Simulation summary

crystal	space group	method	unit cell volume (Z = 2) [Å³]
K₃Tm₂BiTe₆	C2/m, No. 12	r2SCAN+rVV10	836.4